Compound  Space group  Method  Result
BeY₆Br₁₂  R-3  a learned potential, harmonic, on a structure that the potential relaxed and DFT didn't  ratio of the lowest phonon gap's upper edge to its lower (1 if there is no gap) by a learned potential 1.13; zero-point energy by a learned potential 25.2 meV per atom; vibrational entropy at 298 K by a learned potential 796 J/(mol K)
Ba7Ca2  P-62m  r2SCAN meta-GGA  cohesive energy 2.02 eV/atom; states at Fermi level 0.91 per eV per atom; unenhanced Sommerfeld coefficient 19.26 mJ/(mol K²); density 3.13 g/cm³
Al₂ZnCo₅B₂  P4/mbm  r2SCAN meta-GGA  energy above hull 47 meV/atom; cohesive energy 4.76 eV/atom; states at Fermi level 0.27 per eV per atom; unenhanced Sommerfeld coefficient 6.4 mJ/(mol K²); density 7.23 g/cm³
Nb₄Zr₂Ge₃C₃  C2/c  r2SCAN meta-GGA  energy above hull 37 meV/atom; cohesive energy 6.66 eV/atom; states at Fermi level 0.48 per eV per atom; unenhanced Sommerfeld coefficient 13.6 mJ/(mol K²); density 7.46 g/cm³